Ga2ZnRh4Fe [P4/mmm, no. 123] by r²SCAN with spin–orbit coupling -> magnetic hardness parameter 0.79, bound on the energy product 48 kJ/m³, spin magnetisation 0.49 T